Task: estimate the HSE06 + spin-orbit coupling result for Ca1 P7 in P21/c.
Answer: undoped Seebeck coefficient (900 K) -217 μV/K

Q: What does r2SCAN + spin-orbit coupling give for Au1 Ge1 La1 in P63mc (remark: The undoped crystal's own electrons and holes change the coefficient by 10 μV/K or more up to 10²⁰ per cm³ at 300 K, up to 10²⁰ at 600 K and up to 10²¹ at 900 K, and the second set's often at heavier doping and lower temperature too. Those values, of which some even have their sign reversed, hang on the overlap, and on giving electrons and holes the same relaxation time. r2SCAN can close a real gap)?
A: The undoped Seebeck coefficient (300 K) is -8 μV/K and the undoped Seebeck coefficient (900 K) is -7 μV/K.

Task: estimate the HSE06 + spin-orbit coupling result for half-Heusler ScPdSb in F-43m.
Answer: undoped Seebeck coefficient (300 K) 207 μV/K, undoped Seebeck coefficient (600 K) 84 μV/K and undoped Seebeck coefficient (900 K) 50 μV/K

Task: estimate the r2SCAN + spin-orbit coupling result for Ag3 S3 Se1 V1 in R3m (remark: The undoped crystal's own electrons and holes change the coefficient by 10 μV/K or more up to 10¹⁸ per cm³ at 600 K and up to 10¹⁹ at 900 K, and the second set's often at heavier doping and lower temperature too. Those values hang on the gap, and on giving electrons and holes the same relaxation time. r2SCAN usually makes a gap too narrow. HSE06 gives these bands a gap of 1.67 eV).
Answer: undoped Seebeck coefficient (600 K) 601 μV/K and undoped Seebeck coefficient (900 K) 440 μV/K

Task: estimate the r2SCAN + spin-orbit coupling result for As2 Ge1 Se4 in R-3m (remark: The undoped crystal's own electrons and holes change the coefficient by 10 μV/K or more up to 10¹⁸ per cm³ at 600 K and up to 10¹⁹ at 900 K, and the second set's often at heavier doping and lower temperature too. Those values, of which some even have their sign reversed, hang on the gap, and on giving electrons and holes the same relaxation time. r2SCAN usually makes a gap too narrow. HSE06 gives these bands a gap of 0.75 eV).
Answer: undoped Seebeck coefficient (c, 300 K) 712 μV/K, undoped Seebeck coefficient (c, 600 K) 384 μV/K and undoped Seebeck coefficient (c, 900 K) 217 μV/K

Q: What does r2SCAN + spin-orbit coupling give for ordered ZnGe0.5Si0.5P2 in I-4?
A: The undoped Seebeck coefficient (900 K) is 152 μV/K.

Q: What does r2SCAN + spin-orbit coupling give for β-Zr2N2S (remark: The undoped crystal's own electrons and holes change the coefficient by 10 μV/K or more up to 10¹⁸ per cm³ at 900 K, and the second set's often at heavier doping and lower temperature too. Those values hang on the gap, and on giving electrons and holes the same relaxation time. r2SCAN usually makes a gap too narrow. HSE06 gives these bands a gap of 1.43 eV)?
A: The undoped Seebeck coefficient (a, 600 K) is -265 μV/K, the undoped Seebeck coefficient (a, 900 K) is -217 μV/K and the undoped Seebeck coefficient (c, 600 K) is 299 μV/K.

Task: estimate the r2SCAN + spin-orbit coupling result for spinel titanium disulphide (remark: The undoped crystal's own electrons and holes change the coefficient by 10 μV/K or more up to 10¹⁹ per cm³ at 300 K, up to 10²⁰ at 600 K and up to 10²⁰ at 900 K, and the second set's often at heavier doping and lower temperature too. Those values, of which some even have their sign reversed, hang on the gap, and on giving electrons and holes the same relaxation time. r2SCAN usually makes a gap too narrow. HSE06 gives these bands a gap of 0.23 eV).
Answer: undoped Seebeck coefficient (300 K) -15 μV/K, undoped Seebeck coefficient (600 K) -2 μV/K and undoped Seebeck coefficient (900 K) 11 μV/K

Q: What does HSE06 + spin-orbit coupling give for Al2 C2 Ca1 in P-3m1?
A: The undoped Seebeck coefficient (900 K) is -382 μV/K.

Q: What does r2SCAN + spin-orbit coupling give for 4H-stannic sulfide in P63mc?
A: The undoped Seebeck coefficient (900 K) is -558 μV/K.

Task: estimate the r2SCAN + spin-orbit coupling result for ordered GaAs0.75P0.25 in P-43m.
Answer: undoped Seebeck coefficient (900 K) -405 μV/K

Task: estimate the HSE06 + spin-orbit coupling result for titanium triselenide in P21/m.
Answer: undoped Seebeck coefficient (best conducting, 300 K) -392 μV/K, undoped Seebeck coefficient (best conducting, 600 K) -330 μV/K, undoped Seebeck coefficient (best conducting, 900 K) -307 μV/K, undoped Seebeck coefficient (second, 300 K) 800 μV/K, undoped Seebeck coefficient (second, 600 K) 435 μV/K and undoped Seebeck coefficient (second, 900 K) 314 μV/K

Task: estimate the HSE06 + spin-orbit coupling result for copper tungsten selenide in I-42m.
Answer: undoped Seebeck coefficient (a, 900 K) 681 μV/K and undoped Seebeck coefficient (c, 900 K) 143 μV/K

Task: estimate the HSE06 + spin-orbit coupling result for Cu1 S1 Se2 Sr1 Y1 in Cmcm.
Answer: undoped Seebeck coefficient (900 K) -390 μV/K

Task: estimate the r2SCAN + spin-orbit coupling result for CGSe in P3m1 (remark: The undoped crystal's own electrons and holes change the coefficient by 10 μV/K or more up to 10²⁰ per cm³ at 300 K, up to 10²¹ at 600 K and up to 10²¹ at 900 K, and the second set's often at heavier doping and lower temperature too. Those values, of which some even have their sign reversed, hang on the overlap, and on giving electrons and holes the same relaxation time. r2SCAN can close a real gap. HSE06 gives these bands no gap).
Answer: undoped Seebeck coefficient (300 K) -29 μV/K, undoped Seebeck coefficient (600 K) -22 μV/K and undoped Seebeck coefficient (900 K) -29 μV/K

Task: estimate the r2SCAN + spin-orbit coupling result for chalcopyrite silver gallium disulfide.
Answer: undoped Seebeck coefficient (a, 900 K) -674 μV/K and undoped Seebeck coefficient (c, 900 K) -717 μV/K

Q: What does r2SCAN + spin-orbit coupling give for ordered Hg0.5Cd0.5S in Pna21 (remark: The undoped crystal's own electrons and holes change the coefficient by 10 μV/K or more up to 10¹⁹ per cm³ at 900 K, and the second set's often at heavier doping and lower temperature too. Those values hang on the gap, and on giving electrons and holes the same relaxation time. r2SCAN usually makes a gap too narrow. HSE06 gives these bands a gap of 1.33 eV)?
A: The undoped Seebeck coefficient (a, 600 K) is -476 μV/K, the undoped Seebeck coefficient (a, 900 K) is -308 μV/K, the undoped Seebeck coefficient (b, 900 K) is -312 μV/K, the undoped Seebeck coefficient (c, 600 K) is -507 μV/K and the undoped Seebeck coefficient (c, 900 K) is -325 μV/K.

Task: estimate the HSE06 + spin-orbit coupling result for C1 Rh3 Y1 in Pm-3m.
Answer: undoped Seebeck coefficient (300 K) -10 μV/K, undoped Seebeck coefficient (600 K) -15 μV/K and undoped Seebeck coefficient (900 K) -13 μV/K

Q: What does HSE06 + spin-orbit coupling give for anti-Ruddlesden-Popper Sr4Sb2O in I4/mmm?
A: The undoped Seebeck coefficient (900 K) is -238 μV/K.

Q: What does r2SCAN + spin-orbit coupling give for NbNiB2 in Pnma (remark: The undoped crystal's own electrons and holes change the coefficient by 10 μV/K or more up to 10²¹ per cm³ at 300 K, up to 10²¹ at 600 K and up to 10²¹ at 900 K, and the second set's often at heavier doping and lower temperature too. Those values, of which some even have their sign reversed, hang on the overlap, and on giving electrons and holes the same relaxation time. r2SCAN can close a real gap)?
A: The undoped Seebeck coefficient (c, 600 K) is 2 μV/K and the undoped Seebeck coefficient (c, 900 K) is 0 μV/K.

Task: estimate the HSE06 + spin-orbit coupling result for As1 Ba2 Mg1 P1 in Cmc21.
Answer: undoped Seebeck coefficient (900 K) -301 μV/K

Task: estimate the r2SCAN + spin-orbit coupling result for N2 O1 Sr1 W1 in P1 (remark: The undoped crystal's own electrons and holes change the coefficient by 10 μV/K or more up to 10¹⁹ per cm³ at 900 K, and the second set's often at heavier doping and lower temperature too. Those values hang on the gap, and on giving electrons and holes the same relaxation time. r2SCAN usually makes a gap too narrow. HSE06 gives these bands a gap of 1.41 eV).
Answer: undoped Seebeck coefficient (600 K) -184 μV/K and undoped Seebeck coefficient (900 K) -137 μV/K

Task: estimate the r2SCAN + spin-orbit coupling result for 3R-MoTe2 in R3m (remark: The undoped crystal's own electrons and holes change the coefficient by 10 μV/K or more up to 10¹⁹ per cm³ at 900 K, and the second set's often at heavier doping and lower temperature too. Those values hang on the gap, and on giving electrons and holes the same relaxation time. r2SCAN usually makes a gap too narrow. HSE06 gives these bands a gap of 1.18 eV).
Answer: undoped Seebeck coefficient (a, 600 K) -156 μV/K, undoped Seebeck coefficient (a, 900 K) -55 μV/K, undoped Seebeck coefficient (c, 600 K) -525 μV/K and undoped Seebeck coefficient (c, 900 K) -431 μV/K

Q: What does r2SCAN + spin-orbit coupling give for K2U2O7 in P21/c?
A: The undoped Seebeck coefficient (900 K) is -60 μV/K.

Task: estimate the HSE06 + spin-orbit coupling result for Cu1 P3 Sr2 Zn2 in P63/mmc.
Answer: undoped Seebeck coefficient (a, 600 K) 292 μV/K and undoped Seebeck coefficient (a, 900 K) 173 μV/K

Task: estimate the r2SCAN + spin-orbit coupling result for Ir1 Nb1 Si1 in Pnma (remark: The undoped crystal's own electrons and holes change the coefficient by 10 μV/K or more up to 10²¹ per cm³ at 300 K, up to 10²¹ at 600 K and up to 10²¹ at 900 K, and the second set's often at heavier doping and lower temperature too. Those values, of which some even have their sign reversed, hang on the overlap, and on giving electrons and holes the same relaxation time. HSE06 gives these bands no gap).
Answer: undoped Seebeck coefficient (300 K) 0 μV/K, undoped Seebeck coefficient (600 K) -2 μV/K and undoped Seebeck coefficient (900 K) -4 μV/K

Q: What does r2SCAN + spin-orbit coupling give for Zn2SnGeN4 in I-4 (remark: The undoped crystal's own electrons and holes change the coefficient by 10 μV/K or more up to 10¹⁸ per cm³ at 900 K, and the second set's often at heavier doping and lower temperature too. Those values hang on the gap, and on giving electrons and holes the same relaxation time. r2SCAN usually makes a gap too narrow. HSE06 gives these bands a gap of 2.03 eV)?
A: The undoped Seebeck coefficient (a, 900 K) is -457 μV/K and the undoped Seebeck coefficient (c, 900 K) is -432 μV/K.

Task: estimate the r2SCAN + spin-orbit coupling result for Ga1 Mg1 Sm1 in P-62m (remark: The undoped crystal's own electrons and holes change the coefficient by 10 μV/K or more up to 10²⁰ per cm³ at 300 K, up to 10²¹ at 600 K and up to 10²¹ at 900 K, and the second set's often at heavier doping and lower temperature too. Those values, of which some even have their sign reversed, hang on the overlap, and on giving electrons and holes the same relaxation time. r2SCAN can close a real gap. In the DFT code and without spin-orbit coupling, HSE06 gives these bands no gap).
Answer: undoped Seebeck coefficient (a, 300 K) -14 μV/K, undoped Seebeck coefficient (a, 600 K) -37 μV/K, undoped Seebeck coefficient (a, 900 K) -54 μV/K, undoped Seebeck coefficient (c, 300 K) -34 μV/K, undoped Seebeck coefficient (c, 600 K) -37 μV/K and undoped Seebeck coefficient (c, 900 K) -22 μV/K

Task: estimate the r2SCAN + spin-orbit coupling result for As1 Be1 Li1 in P4/nmm.
Answer: undoped Seebeck coefficient (900 K) 10 μV/K

Q: What does HSE06 + spin-orbit coupling give for Ag1 In1 P2 Se6 in P-31c?
A: The undoped Seebeck coefficient (a, 900 K) is -618 μV/K and the undoped Seebeck coefficient (c, 900 K) is -723 μV/K.

Q: What does r2SCAN + spin-orbit coupling give for ordered AgInTe0.5S1.5 in C2 (remark: The undoped crystal's own electrons and holes change the coefficient by 10 μV/K or more up to 10¹⁹ per cm³ at 900 K, and the second set's often at heavier doping and lower temperature too. Those values hang on the gap, and on giving electrons and holes the same relaxation time. r2SCAN usually makes a gap too narrow. HSE06 gives these bands a gap of 1.29 eV)?
A: The undoped Seebeck coefficient (best conducting, 600 K) is -476 μV/K, the undoped Seebeck coefficient (best conducting, 900 K) is -351 μV/K, the undoped Seebeck coefficient (second, 600 K) is -520 μV/K, the undoped Seebeck coefficient (second, 900 K) is -360 μV/K, the undoped Seebeck coefficient (third, 600 K) is -510 μV/K and the undoped Seebeck coefficient (third, 900 K) is -352 μV/K.

Task: estimate the r2SCAN + spin-orbit coupling result for BaMgSi in Pnma (remark: The undoped crystal's own electrons and holes change the coefficient by 10 μV/K or more up to 10¹⁸ per cm³ at 300 K, up to 10¹⁹ at 600 K and up to 10²⁰ at 900 K, and the second set's often at heavier doping and lower temperature too. Those values hang on the gap, and on giving electrons and holes the same relaxation time. r2SCAN usually makes a gap too narrow. HSE06 gives these bands a gap of 0.37 eV).
Answer: undoped Seebeck coefficient (a, 300 K) 182 μV/K, undoped Seebeck coefficient (a, 600 K) 109 μV/K, undoped Seebeck coefficient (a, 900 K) 70 μV/K, undoped Seebeck coefficient (b, 600 K) -62 μV/K and undoped Seebeck coefficient (b, 900 K) -55 μV/K